Calculated properties

- Ag (space group R-3m): SCC-DFTB (tight binding) volume of the conventional unit cell (hexagonal axes) 173.6 Å³, number of atoms in the cell 9, volume per atom 19.29 Å³